SrFe₄O₇ (No. 149) by r2SCAN → magnetic moment 0.00 μB/formula unit
Fe₂MnNi (No. 225) by revTPSS (remark: another spin order may be lower) → magnetic moment 8.62 μB/formula unit